DFT results

LiHfIrGe (space group F-43m) was studied in BEEF-vdW, where its volume of the unit cell (16 atoms) equals 245.3 Å³. Within DFT-r2SCAN, hexagonal Na$_{3}$KS$_{4}$ (space group P-6m2) is found to have a volume of the unit cell of 197.0 Å³ and a number of formula units Z of 1. orthorhombic AuCdCsS$_{2}$ (space group Cmme) was studied in DFT-r2SCAN, where its volume of the unit cell equals 576.2 Å³, its number of formula units Z equals 4 and its volume per atom equals 28.81 Å³. InAl2PAs2 (space group Imm2) was studied in PET-OMAD-S (machine-learned potential), where its volume of the unit cell equals 283.4 Å³ and its number of atoms in the cell equals 12.